Simulation summary

| formula | space group | theory | remark | magnetic moment [μB/formula unit] |
|---|---|---|---|---|
| RbNa2Bi | No. 225 | r²SCAN | - | 0.00 |
| LiGaBO3 | No. 2 | HSE | - | 0.00 |
| CsRbCdNiF6 | No. 216 | r²SCAN | not the ground state | 2.0 |
| Na3VH6 | No. 148 | revTPSS | another spin order may be lower | 2.0 |
| Mo2Br7Cl | No. 8 | rVV10 | another spin order may be lower | 1.97 |
| Ta2O3F4 | Cmcm | HSE | - | 0.00 |
| V5Mn4Os | No. 123 | GGA-PBEsol | - | 0.00 |
| Ba2IrNi | No. 160 | r²SCAN+rVV10 | - | 0.67 |
| BaSr | No. 187 | GGA-PBEsol | - | 0.00 |
| LaBiFe2O6 | No. 146 | PW91 | other calculations of this phase find no net moment | 6.0 |
| Hf4CN2 | No. 12 | r²SCAN | - | 0.00 |
| LaRuSi | No. 129 | r²SCAN+rVV10 | - | 0.00 |
| Ru3Co6Ag5 | No. 156 | GGA-PBE | another spin order may be lower | 8.64 |
| MgSbF5 | No. 62 | HSE | - | 0.00 |
| TiW2Sn | No. 129 | r²SCAN | - | 0.00 |
| Th5Pb3Ge | P63/mcm | r²SCAN | - | 0.00 |
| Sn2WO6 | P3 | r²SCAN+rVV10 | - | 0.00 |
| PtSbTe | No. 156 | r²SCAN+rVV10 | - | 0.00 |
| InO(OH) | No. 31 | r²SCAN | - | 0.00 |
| Fe5Co3NiPd | No. 8 | v2-sregTM | another spin order may be lower | 20.34 |
| EuPd2Si2 | I4/mmm | PW91 | other calculations of this phase find no net moment | 7.11 |
| Ni2In2Bi | No. 164 | r²SCAN | - | 0.00 |
| Ca10FeMo9O40 | No. 82 | r²SCAN+U | the magnetic order is undecided | 2.00 |
| Rb3Sc8S12 | No. 10 | r²SCAN | - | 0.00 |